monoclinic Mg$_2$Ti$_3$O$_8$ [C2/m] by r2SCAN meta-GGA => electron density of states mass 2.2 m_e, effective density of conduction states at 300 K 8.1e+19 per cm³, distance to the next conduction band 0.20 eV, hole mass 1.6 m_e, hole density of states mass 3.7 m_e, effective density of valence states at 300 K 1.8e+20 per cm³